DFT results

With BEEF-vdW, we obtain for Ti2Ta2SeS in Imma an E_f of -0.8 eV atom⁻¹. With r2SCAN+rVV10, we obtain for Pb₂F₃ in P6₃/mmc an E_f of -2.0 eV atom⁻¹. With LDA, we obtain for TaRuCoZn in F4̄3m an E_f of -0.3 eV atom⁻¹. With r2SCAN+rVV10, we obtain for BaYNO in Pca2₁ an E_f of -2.3 eV atom⁻¹.